DFT results

Ga$_2$Al$_3$O$_8$ in C2/m by MACE-MPA-0 (machine-learned potential) -> volume of the conventional unit cell 263.0 Å³, number of atoms in the cell 26
Ni$_2$In$_3$ in P$\bar{3}$m1 by DFT (LDA) -> volume of the conventional unit cell 84.40 Å³, number of formula units Z 1
Tl2CdNpCl8 in P2/m by r²SCAN+rVV10 -> volume of the conventional unit cell 371.0 Å³, number of formula units Z 1, volume per atom 30.92 Å³
Sr$_2$CuO$_4$ in I4/mmm by r²SCAN+rVV10 -> volume of the conventional unit cell 179.3 Å³, number of formula units Z 2, volume per atom 12.81 Å³
Rb$_2$Ge$_3$O$_7$ in R$\bar{3}$ by DFT-HSE06 -> volume of the conventional unit cell (hexagonal axes, Z = 3) 497.5 Å³
SrZnGa$_2$Sn in Imm2 by DFT-r2SCAN -> volume of the conventional unit cell 227.1 Å³, number of formula units Z 2
diaspore-type ScO(OH) by r²SCAN+rVV10 -> volume of the conventional unit cell (16 atoms) 156.5 Å³, volume per atom 9.780 Å³
MgCdZn$_2$O$_4$ in Cm by DFT-PBEsol -> volume of the conventional unit cell 206.0 Å³, number of formula units Z 2